## Mo<sub>3</sub>TaTi<sub>2</sub> (Cmmm)
AM05 results
volume of the unit cell: 187.4 Å³
number of atoms in the cell: 12

## AgAu<sub>6</sub>Cd (Cmmm)
vdW-DF-cx results
unit cell volume (Z = 2): 283.5 Å³

## AlGa<sub>2</sub>Mg (Pnma)
r2SCAN results
unit cell volume (Z = 4): 288.6 Å³

## ZnGaSnBi3 (Imm2)
r2SCAN+rVV10 results
unit-cell volume (Z = 2): 400.1 Å³
volume per atom: 33.34 Å³

## Au2Cu2InAl (P-6m2)
PET-OMat-S (machine-learned potential) results
unit-cell volume: 96.31 Å³
number of formula units Z: 1

## CuNi<sub>4</sub> (R-3m)
PBEsol results
unit-cell volume (hexagonal axes, 15 atoms): 158.1 Å³
volume per atom: 10.54 Å³

## O<sub>3</sub>W (Cmcm)
CHGNet 0.3.0+D3(BJ) (machine-learned potential) results
cell volume: 257.3 Å³
number of atoms in the cell: 16

## spinel Hf<sub>3</sub>N<sub>4</sub>
r2SCAN results
unit cell volume: 733.0 Å³
number of formula units Z: 8

## Co3Si (P63/mmc)
GFN1-xTB (tight binding) results
conventional cell volume: 83.95 Å³
number of atoms in the cell: 8
volume per atom: 10.49 Å³

## La<sub>2</sub>O<sub>4</sub>Sr (C2/m)
r2SCAN+D3(BJ) results
remark: doubtful: two programs disagree under rVV10
cell volume: 495.9 Å³
number of atoms in the cell: 28

## AlAs<sub>2</sub>Ga (Pmn2<sub>1</sub>)
MACE-MPA-0+D3(BJ) (machine-learned potential) results
unit-cell volume: 182.5 Å³
number of formula units Z: 2

## rhombohedral FeLaO<sub>3</sub>
r2SCAN results
cell volume (hexagonal axes): 362.4 Å³
number of atoms in the cell: 30
volume per atom: 12.08 Å³

## Cu<sub>2</sub>Se<sub>3</sub>Tl<sub>2</sub> (I4/mmm)
r2SCAN results
unit cell volume (14 atoms): 329.6 Å³
volume per atom: 23.54 Å³

## Cd<sub>2</sub>PTi<sub>6</sub> (P-62m)
rMS-RPBEl results
unit cell volume: 157.6 Å³
number of formula units Z: 1
volume per atom: 17.51 Å³

## PtS<sub>4</sub>Zr (P2/m)
PET-MAD-S 1.6+D3(BJ) (machine-learned potential) results
conventional cell volume (6 atoms): 124.5 Å³

## ordered Sn<sub>1.25</sub>Ge<sub>0.25</sub>Si<sub>0.5</sub>C (P1)
PBEsol results
volume of the conventional unit cell (12 atoms): 219.6 Å³

## GeNi<sub>3</sub>Ta<sub>2</sub> (P6<sub>3</sub>/mmc)
SevenNet-l3i5 (machine-learned potential) results
conventional cell volume (12 atoms): 161.3 Å³
volume per atom: 13.44 Å³

## MgO<sub>3</sub>Si ilmenite
SevenNet-0 (machine-learned potential) results
unit cell volume (hexagonal axes): 272.3 Å³
number of formula units Z: 6

## Al<sub>2</sub>N<sub>4</sub>SnZn (I-4)
HISS results
unit cell volume (Z = 2): 185.4 Å³
volume per atom: 11.59 Å³

## InPb<sub>2</sub> (I4/mmm)
PBE+D3(BJ) results
unit cell volume: 179.2 Å³
number of atoms in the cell: 6

## CdHgMg<sub>2</sub>Te<sub>6</sub>Zn<sub>2</sub> (P2)
PET-OMat-S (machine-learned potential) results
unit cell volume: 357.5 Å³
number of atoms in the cell: 12

## SrZnInSi2 (Imm2)
PET-OMAD-S (machine-learned potential) results
unit cell volume (Z = 2): 211.1 Å³
volume per atom: 21.11 Å³

## W2Re2SeTe7 (P3m1)
rev-vdW-DF2 results
cell volume V: 297.6 Å³
number of formula units Z: 1

## Hf<sub>3</sub>N<sub>4</sub>Zr (Cmmm)
HSE06 results
unit cell volume: 186.2 Å³
number of formula units Z: 2